First-principles data

According to r2SCAN+rVV10, Al₅S₈ (space group F-43m) has a volume of the conventional unit cell (52 atoms) of 957.3 Å³.